Task: estimate the SOGGA result for TiNbMoSi5 (No. 123) (in the TiNbMoAl5 lattice).
Answer: near-Fermi-level density of states (DOS, window half-width ≈ 0.2 eV) 0.982 states/eV per atom

Task: estimate the HSE06 result for SrNi2Ga3 (No. 191).
Answer: near-Fermi-level density of states (DOS, window half-width ≈ 0.2 eV) 0.532 states/eV per atom

Q: What does PBEsol+D3(BJ) give for CdCuTeF (No. 129)?
A: The near-Fermi-level density of states (DOS, window half-width ≈ 0.2 eV) is 0.247 states/eV per atom.

Task: estimate the LDA result for Sn3C2 (I-4m2) (remark: doubtful).
Answer: near-Fermi-level density of states (DOS, window half-width ≈ 0.2 eV) 0.359 states/eV per atom

Task: estimate the PBEsol result for Ta2CSb (No. 194).
Answer: near-Fermi-level density of states (DOS, window half-width ≈ 0.2 eV) 0.512 states/eV per atom, arithmetic mean of the Voigt and Reuss shear moduli 87.47 GPa, E_Hill 228.2 GPa, elastic stiffness coefficient c11 277.5 GPa, elastic stiffness coefficient c12 108.1 GPa and elastic stiffness coefficient c13 175.1 GPa

Q: What does HSE06 give for GaAl4N2Sb3 (No. 119)?
A: The near-Fermi-level density of states (DOS, window half-width ≈ 0.2 eV) is 0.282 states/eV per atom.

Q: What does r2SCAN give for AlBAsSb (No. 160) (at p = 8 GPa)?
A: The near-Fermi-level density of states (DOS, window half-width ≈ 0.2 eV) is 0.266 states/eV per atom and the Fermi velocity averaged over the Fermi surface is 10.47 10⁵ m/s.

Task: estimate the HSE06 result for Nb4RuMo3 (No. 123).
Answer: near-Fermi-level density of states (DOS, window half-width ≈ 0.2 eV) 0.457 states/eV per atom

Task: estimate the HISS result for Ni3ZnAl2 (No. 123).
Answer: near-Fermi-level density of states (DOS, window half-width ≈ 0.2 eV) 0.324 states/eV per atom, arithmetic mean of the Voigt and Reuss shear moduli 79.30 GPa, E_Hill 205.9 GPa, elastic stiffness coefficient c11 222.5 GPa, elastic stiffness coefficient c12 161.0 GPa and elastic stiffness coefficient c13 131.0 GPa

Q: What does HSE06 give for a (100)-oriented surface of CoCu4Al5 (No. 12) (5.0 Å thick film)?
A: The near-Fermi-level density of states (DOS, window half-width ≈ 0.2 eV) is 0.392 states/eV per atom.

When CoPt (CuAuI type, P4/mmm) is measured, the ordered moment is 1.6 μB (for Co, atomically ordered).
Q: What does r²SCAN+rVV10 give for CoPt (No. 62)?
A: The near-Fermi-level density of states (DOS, window half-width ≈ 0.2 eV) is 0.624 states/eV per atom, the DOS spin polarization near E_F is -57.62 % and the largest single-site spin moment (m_max) is 2.149 μB.

Q: What does LAK give for Ti4Mo (No. 166)?
A: The near-Fermi-level density of states (DOS, window half-width ≈ 0.2 eV) is 1.050 states/eV per atom.

Task: estimate the r2SCAN result for a (100)-oriented surface of Ti2VO4 (No. 43) (4.7 Å thick film).
Answer: near-Fermi-level density of states (DOS, window half-width ≈ 0.2 eV) 0.242 states/eV per atom, DOS spin polarization near E_F 41.46 % and largest single-site spin moment (m_max) 0.729 μB

Task: estimate the PBEsol+SOC result for MoPt3Al2 (No. 123) (in the MoRu3Al2 lattice).
Answer: near-Fermi-level density of states (DOS, window half-width ≈ 0.2 eV) 0.731 states/eV per atom, largest single-site spin moment (m_max) 0.176 μB and largest single-atom μ_orb (magnitude) 0.005 μB

Q: What does PBEsol give for a (100)-oriented surface of BaNiGe (No. 62) (5.9 Å thick film)?
A: The near-Fermi-level density of states (DOS, window half-width ≈ 0.2 eV) is 0.681 states/eV per atom.

Q: What does LDA give for AgScInAl (No. 47) (-1.5% uniaxial strain parallel to [010])?
A: The near-Fermi-level density of states (DOS, window half-width ≈ 0.2 eV) is 0.542 states/eV per atom and the Fermi velocity averaged over the Fermi surface is 6.037 10⁵ m/s.